{"formula": "Ta2V3Ga", "sg": "R-3m", "xc": "DFT (r2SCAN)", "states at the Fermi level per eV per atom of its element (Ta 5d)": 0.75, "states at the Fermi level per eV per atom of its element (V 3d)": 1.24, "states at the Fermi level per eV per atom of its element (Ga 4s)": 0.023, "states at the Fermi level per eV per atom of its element (Ga 4p)": 0.13}
{"formula": "CaNi12", "sg": "I4/mmm", "xc": "DFT (r2SCAN)", "states at the Fermi level per eV per atom of its element (Ca 3d)": 0.12, "states at the Fermi level per eV per atom of its element (Ni 3d)": 1.20}
{"formula": "LaZnC", "sg": "#12", "xc": "DFT (r2SCAN)", "states at the Fermi level per eV per atom of its element (La 5d)": 1.23, "states at the Fermi level per eV per atom of its element (La 4f)": 0.12, "states at the Fermi level per eV per atom of its element (Zn 3d)": 0.012, "states at the Fermi level per eV per atom of its element (C 2p)": 0.25}
{"formula": "Sr2Rh3Ir2B4", "sg": "Fmmm", "xc": "DFT (r2SCAN)", "states at the Fermi level per eV per atom of its element (Sr 4d)": 0.17, "states at the Fermi level per eV per atom of its element (Rh 4d)": 0.39, "states at the Fermi level per eV per atom of its element (Ir 5d)": 0.29, "states at the Fermi level per eV per atom of its element (B 2p)": 0.30}
{"formula": "BaMg4Ge2", "sg": "#136", "xc": "DFT (r2SCAN)", "states at the Fermi level per eV per atom of its element (Ba 5d)": 0.66, "states at the Fermi level per eV per atom of its element (Ge 4s)": 0.028, "states at the Fermi level per eV per atom of its element (Ge 4p)": 0.31}
{"formula": "MnNiPdAu", "sg": "#119", "xc": "DFT (r2SCAN)", "states at the Fermi level per eV per atom of its element (Mn 3d)": 0.26, "states at the Fermi level per eV per atom of its element (Ni 3d)": 2.32, "states at the Fermi level per eV per atom of its element (Pd 4d)": 0.45, "states at the Fermi level per eV per atom of its element (Au 5d)": 0.18}
{"formula": "Ba6MgGa2", "sg": "#71", "xc": "DFT (r2SCAN)", "states at the Fermi level per eV per atom of its element (Ba 5d)": 0.59, "states at the Fermi level per eV per atom of its element (Ga 4s)": 0.015, "states at the Fermi level per eV per atom of its element (Ga 4p)": 0.94}
{"formula": "FeNi5", "sg": "C2/m", "xc": "DFT (r2SCAN)", "states at the Fermi level per eV per atom of its element (Fe 3d)": 0.39, "states at the Fermi level per eV per atom of its element (Ni 3d)": 0.77}
{"formula": "Ni14CuAl", "sg": "#38", "xc": "DFT (r2SCAN)", "states at the Fermi level per eV per atom of its element (Ni 3d)": 1.08, "states at the Fermi level per eV per atom of its element (Cu 3d)": 0.18, "states at the Fermi level per eV per atom of its element (Al 3p)": 0.22}
{"formula": "Ni2IrPt2", "sg": "#166", "xc": "DFT (r2SCAN)", "states at the Fermi level per eV per atom of its element (Ni 3d)": 1.72, "states at the Fermi level per eV per atom of its element (Ir 5d)": 0.70, "states at the Fermi level per eV per atom of its element (Pt 5d)": 0.97}
{"formula": "SbAs2", "sg": "C2/m", "xc": "r2SCAN+rVV10", "states at the Fermi level per eV per atom of its element (Sb 5s)": 0.012, "states at the Fermi level per eV per atom of its element (Sb 5p)": 0.052, "states at the Fermi level per eV per atom of its element (As 4s)": 0.013, "states at the Fermi level per eV per atom of its element (As 4p)": 0.053}
{"formula": "Y3GaSn2", "sg": "#62", "xc": "DFT (r2SCAN)", "states at the Fermi level per eV per atom of its element (Y 4d)": 0.89, "states at the Fermi level per eV per atom of its element (Ga 4s)": 0.037, "states at the Fermi level per eV per atom of its element (Ga 4p)": 0.19, "states at the Fermi level per eV per atom of its element (Sn 5s)": 0.010, "states at the Fermi level per eV per atom of its element (Sn 5p)": 0.11}